tetradymite (Bi2Te2S) | r²SCAN, of the electrons alone, at long wavelengths | n: 4.211 | birefringence magnitude: 0.950